DFT results

Co8AlO4(PO4)3F4 in P1, triclinic; r2SCAN+U; volume of the unit cell (Z = 1) 355.5 Å³
potassium antimony hexafluoride in P42/mcm, tetragonal; GGA-PBE; volume of the unit cell 290.2 Å³; number of atoms in the cell 16; volume per atom 18.14 Å³
ordered Ta2.5Nb2.5Ge3 in Cm, monoclinic; GGA-PBEsol; volume of the unit cell (32 atoms) 523.7 Å³
ScAl6BAs8 in P3m1, trigonal; SevenNet-l3i5 (machine-learned potential); volume of the unit cell 367.4 Å³; number of atoms in the cell 16
Mg16InSn15O48 in R3, rhombohedral; r2SCANh; volume of the unit cell (hexagonal axes, Z = 3) 2690 Å³
Mg3Pt4Cd in Fmmm, orthorhombic; MACE-MPA-0 (machine-learned potential); volume of the unit cell 521.9 Å³; number of formula units Z 4; volume per atom 16.31 Å³
C2H5F6N2As in P21/c, monoclinic; HSE06+D3; volume of the unit cell 673.3 Å³; number of formula units Z 4
Rb2WHgF6 in Fm-3m, cubic; SevenNet-l3i5 (machine-learned potential); volume of the unit cell (40 atoms) 953.3 Å³
PrTe2Se in Cmcm, orthorhombic; optB86b-vdW; volume of the unit cell 469.0 Å³; number of atoms in the cell 16
Mg2NiCd in Fm-3m; HSE12s; volume of the unit cell 274.7 Å³; number of atoms in the cell 16
FrLuTe2 in P63/mmc, hexagonal; PET-MAD-S 1.6 (machine-learned potential); volume of the unit cell (Z = 2) 310.6 Å³
Sn2Ge4Si3C3 in Cm, monoclinic; HSE; volume of the unit cell 428.6 Å³; number of atoms in the cell 24; volume per atom 17.86 Å³
TmPt3 in Pm-3m; SevenNet-l3i5 (machine-learned potential); volume of the unit cell 68.59 Å³; number of atoms in the cell 4; volume per atom 17.15 Å³
U(BH4)4 in Cmcm, orthorhombic; r2SCAN+rVV10; volume of the unit cell 712.3 Å³; number of formula units Z 4
Cd5S3SeTe in Imm2; PET-MAD-S 1.6 (machine-learned potential); volume of the unit cell 556.4 Å³; number of atoms in the cell 20
InAlTe2 in I4/mcm, tetragonal; r2SCAN+rVV10; volume of the unit cell 484.6 Å³; number of formula units Z 4; volume per atom 30.29 Å³
alpha-dilithium oxide; rigid-ion Morse (force field); volume of the unit cell (12 atoms) 98.82 Å³
LiMgInMo3O12 in P-1; r²SCAN; volume of the unit cell (36 atoms) 532.8 Å³
cubic perovskite potassium trifluoromagnesate; GGA-PBE; volume of the unit cell (5 atoms) 66.65 Å³
Sc4PdAu3Ag4 in Imm2, orthorhombic; GGA-PBEsol; volume of the unit cell 425.0 Å³; number of atoms in the cell 24
GeBiSbS4 in I-4m2; r²SCAN; volume of the unit cell 334.8 Å³; number of atoms in the cell 14
Cu2(NH3)4SO4 in P-421c, tetragonal; r2SCAN+U; volume of the unit cell (Z = 2) 431.0 Å³; volume per atom 9.370 Å³
cesium stannate in Cmcm, orthorhombic; r²SCAN; volume of the unit cell (24 atoms) 512.9 Å³
AgSbSn in I4mm, tetragonal; DFT-LDA; volume of the unit cell (6 atoms) 136.4 Å³